Computed values

Within DFT-r2SCAN, a Tm/GaP(100) Schottky junction is found to have an interface energy E_int of -3.23 J m-2.
Within r2SCAN+rVV10, Ca3GeBr2 (Immm) is found to have a V/N of 28.5 Å³/atom.
A (100)-oriented surface of Mn3Pt (P-4m2, no. 115) (top layer 2 Mn, then MnPt and, on the other side, top layer MnPt, then 2 Mn) was studied in DFT-r2SCAN, where its average surface energy equals 1.82 J m-2 and its mean tensile surface stress averaged over in-plane directions equals 1.0 N/m.
As2Cu4Mg (P42/mnm, no. 136) was studied in DFT-r2SCAN, where its shortest Cu–As distance equals 2.41 Å and its shortest Mg–As distance equals 2.91 Å.
Within DFT-r2SCAN, Al0.78Sr0.22O1.39 glass (remark: a learned potential made the glass) is found to have an ε_s of 9.388.
A neutral Mo-on-Ir antisite in Mo6IrCu (Pm-3) (32-atom cell) was studied in optB86b-vdW, where its density of states within about 0.4 eV of the Fermi energy equals 0.948 states/eV per atom.
Within DFT-r2SCAN, CaFPRu (P4/nmm, no. 129) is found to have a V/N of 15.8 Å³/atom.
Al2InN6Sc2Y (Cm, no. 8) (shear strain of +1.5% between the [001] and [010] directions) was studied in DFT-r2SCAN (remark: without LO-TO splitting), where its highest Γ-point phonon frequency equals 689 cm⁻¹.
Within r2SCAN+rVV10, CsMg4SbP2 (P4/mmm) is found to have an effective mass of electrons in the (001) plane of 0.35 m0 and an electron effective mass along c of 0.38 m0.
B4F2Gd4O11 (C2/c, no. 15) was studied in DFT-r2SCAN, where its elastic constant C46 equals -4.8 GPa.
Within r2SCAN+U, Ba3Mn2O8 (R-3m, no. 166) is found to have an rms atomic displacement of barium per Cartesian direction at 298 K of 0.102 Å, an rms atomic displacement of manganese per Cartesian direction at 298 K of 0.079 Å and an rms atomic displacement of oxygen per Cartesian direction at 298 K of 0.123 Å.
Ir3Mn (P63/mmc, no. 194) was studied in DFT-r2SCAN, where its ΔH_f equals -0.20 eV/atom.
A missing Li atom (VLi) in HoLi3Sb2 (P-3m1, no. 164) (under growth conditions most conducive to the defect, on the 1a site at (0, 0, 0)) was studied in r2SCAN with HSE06 band edges (remark: Its formation energy is below zero at every Fermi level, so either the crystal takes up this defect in bulk, or a competing phase that would limit it isn't listed), where its defect formation energy at the valence band maximum (q = 0) equals -0.20 eV and its defect formation energy at the valence band maximum (q = -1) equals -0.19 eV.
Within DFT-r2SCAN, the Mössbauer signal from 121Sb nuclei in AlNi5Sb (P4/mmm, no. 123) is found to have an antimony isomer shift referenced to InSb of 2.14 mm/s, a signed quadrupole coupling constant (QCC) of Sb of 3.03 mm/s, a zz component of the Sb electric-field-gradient tensor in its principal axis system of -6.92 ×10²¹ V/m² and a (V_xx − V_yy)/V_zz at the Sb site of 0.00.
Within DFT-r2SCAN, AuRu2Ta (P4/mmm, no. 123) is found to have a ⟨V_Bader⟩(Ta) of 12.4 Å³, a ⟨V_Bader⟩(Ru) of 15.3 Å³ and a ⟨V_Bader⟩(Au) of 17.4 Å³.
Within DFT-r2SCAN, IrPtW (Imm2, no. 44) is found to have a zz component of the W electric-field-gradient tensor in its principal axis system of 4.81 ×10²¹ V/m².
Within DFT-r2SCAN, AgBa2Ga3Pd4 (P-4m2, no. 115) is found to have a spectral width of the indefinite-permittivity range of 0.00 eV and an average interband ε₂ between 800 and 2500 nm of 34.
Within DFT-r2SCAN, Pd2Pt2Sn (C2/m, no. 12) is found to have an interband part of Im ε(ω) at a photon energy of 0.5 eV of 59, an interband part of Im ε(ω) at a photon energy of 0.75 eV of 39, an interband part of Im ε(ω) at a photon energy of 1 eV of 32, an interband part of Im ε(ω) at a photon energy of 1.25 eV of 27, an interband part of Im ε(ω) at a photon energy of 1.5 eV of 25 and an interband part of Im ε(ω) at a photon energy of 2 eV of 20.
Within DFT-r2SCAN, Bi2O5Si (Cmc21, no. 36) (temp. 300 K) is found to have a third- to second-order force ratio F_3/F_2 in percent at classical thermal displacements of 14, a percentage contribution of four-phonon processes to the scattering of heat-carrying phonons of 20 and a wave-like tunneling share of κ_L in percent of 23.
Within DFT-r2SCAN, a (001)-oriented surface of CoO4V (C2/m, no. 12) (film thickness 11.8 Å) is found to have a calculated band-gap energy of 0.63 eV.
Cs4K3NaCl8 (R-3m) was studied in r2SCAN+rVV10, where its ΔE_hull equals 49 meV per atom, its atomisation energy per atom equals 3.34 eV/atom and its crystal density equals 2.90 g/cm^3.
A (010)-oriented surface of Al5Co6Si (Cmmm, no. 65) (top layer Co2Al2, then Co2AlSi) was studied in DFT-r2SCAN, where its work function Φ equals 4.88 eV.
Within DFT-r2SCAN, Ta14WZr (Cmmm, no. 65) is found to have an unscreened plasma frequency of 6.44 eV, an rms band velocity at the Fermi level of 4.79 ×10⁵ m/s, a product of resistivity and mean free path of 6.14 ×10⁻¹⁶ Ω m², a minimum plasma energy ħω_p of 5.67 eV, a maximum Drude plasma frequency of 7.41 eV and a ρ_0λ along the best axis of 4.73 ×10⁻¹⁶ Ω m².
non-crystalline Fe–Co–B (70 at.% Fe, 20 at.% Co and 10 at.% B) was studied in DFT-r2SCAN (remark: a learned potential made the glass; some cells are partly ordered), where its harmonic specific heat at 100 K equals 0.239 kJ/(kg K), its harmonic specific heat at 150 K equals 0.331 kJ/(kg K), its harmonic specific heat at 200 K equals 0.381 kJ/(kg K), its harmonic specific heat at 250 K equals 0.411 kJ/(kg K), its harmonic specific heat at 300 K equals 0.429 kJ/(kg K) and its harmonic specific heat at 400 K equals 0.450 kJ/(kg K).
Au2GaSb (R3m, no. 160) was studied in DFT-r2SCAN, where its elastic constant C11 equals 101 GPa, its elastic constant C12 equals 78.6 GPa, its elastic constant C13 equals 79.9 GPa, its elastic constant C33 equals 131 GPa, its elastic constant C44 equals 24.2 GPa and its elastic constant C14 equals -5.3 GPa.
Within r2SCAN+rVV10, tetradymite-type Sb2SeTe2 is found to have an average phonon frequency ⟨ω⟩ of 95 cm⁻¹, a Debye temperature θ_D from the average phonon frequency of 183 K, a largest gap in the phonon spectrum of 0 cm⁻¹, a zero-point vibrational energy of 17.7 meV per atom and a specific heat c_v at 298 K of 0.212 kJ/(kg K).
the junction between AgTa0.75Sb0.25O3 and KTaO3 (substrate: YInO3(001)) was studied in a dielectric-dependent hybrid+SOC, where its valence-band edge of AgTa0.75Sb0.25O3 above that of KTaO3 equals 0.616 eV, its calculated bandgap of AgTa0.75Sb0.25O3 equals 3.237 eV and its calculated bandgap of KTaO3 equals 3.726 eV.
Within perturbation theory (r2SCAN), CdTe3 (C2/c) (temperature: 600, bands: hse06, carriers: holes, doping: 19) is found to have an electronic dielectric constant supplied to AMSET of 30.7.
Within r2SCAN+rVV10, KP2PtRb (Cmcm, no. 63) is found to have a 3p-projected electron count per P site in the occupied bands of 3.9 and a barycentre of the filled part of the P 3p band referenced to the valence band edge E_v of -3.60 eV.
Within r2SCAN with HSE06 band edges, a missing S atom (VS) in KNaS (Pnma, no. 62) (remark: further charges may be stable) is found to have an unpaired-spin count for q = +2 of 0.00, an unpaired-spin count for q = +1 of 1 and an unpaired-spin count for q = 0 of 0.00.
Within r2SCAN+U, Cr4Cu3O12 (Im-3, no. 204) is found to have an unscreened plasma frequency of 1.48 eV, an rms band velocity at the Fermi level of 1.93 ×10⁵ m/s and a product of resistivity and mean free path of 47.5 ×10⁻¹⁶ Ω m².
F vacancy in rhombohedral YOF (R-3m) was studied in DD-RSH-CAM (remark: further charges may be stable), where its photoluminescence linewidth at 300 K for recombination of a valence-band hole with the defect in charge state 0 equals 0.78 eV.